First-principles data

According to SOGGA11, Co4Ni5Pt in Amm2 (remark: another spin order may be lower) has a total spin moment of 10.04 μB per formula unit.

At the r²SCAN level, Li3Ta8Co8Ga3Sn5 in R3m shows a net moment per formula unit of 0.00 μB.

According to PW91, AuMnSb in P4/nmm (remark: another spin order may be lower) has a total magnetic moment of 3.43 μB/formula unit.

At the GGA-PBEsol level, CaCu4MgO8 in I-4 shows a net moment of 0.00 μB/formula unit.

At the r²SCAN level, PtZn2Al in F-43m shows a total magnetic moment of 0.00 μB/formula unit.

According to r2SCAN+rVV10, 1T-Li2NiO2 has a magnetic moment of 0.00 μB/formula unit.

According to r²SCAN, Sc4C2SBr in P-6m2 has a total magnetic moment of 0.00 μB per formula unit.

At the r²SCAN level, NaHfF5 in R-3 shows a total spin moment per formula unit of 0.00 μB.

At the r²SCAN level, Pt3Ge2 in Cmcm shows a total spin moment per formula unit of 0.00 μB.

At the GGA-PBEsol level, TaWCo6 in P-6m2 shows a net magnetic moment of 0.00 μB/formula unit.

According to GGA-PBE, RaUN3 in Pm-3m has a total magnetic moment of 0.00 μB/formula unit.

According to GGA-PBE, Fe5SiB2 in I4/mcm has a net moment of 8.68 μB/formula unit.

At the r²SCAN level, AlGe2O5(OH) in Pnma shows a total magnetic moment of 0.00 μB/formula unit.

According to HSE06+D3, InGa3As4 in I-42m has a net magnetisation of 0.00 μB per formula unit.

At the HSE level, CsMnFeS3 in C2221 shows a magnetic moment of 0.00 μB per formula unit.

At the r²SCAN level, Hf11Sn2N10 in P-6m2 shows a total magnetic moment per formula unit of 0.00 μB.

According to r²SCAN, Zr3Cr2C2N3 in I4mm (remark: another spin order may be lower) has a net magnetisation of 5.70 μB per formula unit.

At the rSCAN level, FeCoNiPt in P4/mmm (remark: another spin order may be lower) shows a magnetic moment of 5.89 μB per formula unit.

According to SCAN, rosiaite-type MnSb2O6 (remark: other calculations of this phase find no net moment) has a magnetic moment of 5.00 μB per formula unit.

According to r²SCAN, Ca2SnO4 in Pbam has a total spin moment per formula unit of 0.00 μB.

According to r²SCAN, Ta4Nb2C5 in C2/m has a net moment of 0.00 μB/formula unit.

At the rMS-RPBEl level, TlCdCrCl6 in P312 (remark: another spin order may be lower) shows a magnetic moment of 3.00 μB/formula unit.

According to r2SCAN+U, Ra3Fe2O7 in Ccce has a total spin moment of 8.00 μB/formula unit.

According to r²SCAN, Ti3CrN4 in Pm-3m has a net moment of 2.59 μB/formula unit.

According to r2SCAN+rVV10, rhombohedral KIO3 in R3m has a net magnetic moment of 0.00 μB per formula unit.

At the r²SCAN level, Li4RhBeH4 in P4mm shows a magnetic moment of 0.00 μB/formula unit.

According to r2SCAN+U+rVV10, K3Mn2I2Cl5 in I4/mmm has a net moment of 0.00 μB/formula unit.

At the HSE level, MgHgSi2P4 in I-4 shows a net moment m per formula unit of 0.00 μB.

At the PBE+U level, CaVF7 in P21/m shows a total spin moment of 0.00 μB/formula unit.

According to r2SCAN+rVV10, wurtzite InAs in P63mc has a magnetic moment of 0.00 μB/formula unit.

According to MS2, BaCuCrF6 in C2 (remark: another spin order may be lower) has a net magnetic moment of 3.00 μB/formula unit.

According to GGA-PBE, Sc2RuSi2 in C2/m has a net magnetisation of 0.00 μB per formula unit.